Calculated properties

Formula; Symmetry; Theory; Result
InAlPAs; P3m1; DFT-PBEsol; "min. optical phonon freq. at Γ (imag. as negative) 57.33 cm^-1; direction-averaged CLTE at 300 K 3.870 ×10⁻⁶ K⁻¹; α_⊥c(300 K) 3.839 ×10⁻⁶ K⁻¹; c-axis coefficient of thermal expansion (CTE) at 300 K 3.934 ×10⁻⁶ K⁻¹; Grüneisen parameter at 300 K 0.522; isobaric heat capacity at 300 K 89.52 J/(mol K)"
CuGa3Cr8Se16; P-4m2, No. 115; DFT-r2SCAN; "formation energy relative to the convex hull 16 meV/atom; cohesion energy 3.66 eV atom⁻¹; total density of states (TDOS) at E_F 0.24 per eV per atom; γ_band 16.0 mJ/(mol K²); calculated density 5.48 g/cc"
FeNi3As2; P-1, No. 2; DFT-r2SCAN; "formation energy relative to the convex hull 104 meV/atom; cohesion energy 4.21 eV atom⁻¹; total density of states (TDOS) at E_F 0.53 per eV per atom; γ_band 7.56 mJ/(mol K²); calculated density 8.43 g/cc"
Cd4TeS3; I-42m; r2SCAN+rVV10, harmonic; "ratio of upper to lower edge energy of the lowest-energy phonon gap with the r2SCAN meta-GGA (taken as 1 if gapless) 1.05; zero-point energy (r2SCAN) 28.8 meV/atom; lattice vibrational entropy (r2SCAN, T = 298 K) 313.6 J/(mol K)"